{"formula": "Ti8Ge2Sb", "sg": "C2/m", "xc": "r2SCAN", "Bader partial charge averaged over Ti sites [e]": 0.66, "Bader partial charge averaged over Ge sites [e]": -1.80, "Bader partial charge averaged over Sb sites [e]": -1.67}
{"formula": "rutile NiF2", "sg": "P42/mnm", "xc": "r2SCAN+U", "Bader partial charge averaged over Ni sites [e]": 1.51, "Bader partial charge averaged over F sites [e]": -0.75}